DFT-LDA predicts that Sr2TiIrO6 in No. 123 has a unit cell volume of 116.5 Å³ and a number of formula units Z of 1.